Computed values

1. rhombohedral K3CePu3Se8 (space group R-3m): r²SCAN+rVV10 theoretical energy gap Eg in the insulating spin channel 2.51 eV
2. Ni-Al-P glass (20 at.% Al and 16 at.% P, balance Ni): r2SCAN (remark: a learned potential made the glass; this method failed its lab check) thermal conductivity at room temperature 5.52 W/(m K), thermal conductivity (electronic, 300 K) 4.77 W/(m K), lattice component of the thermal conductivity at room temperature 0.75 W/(m K)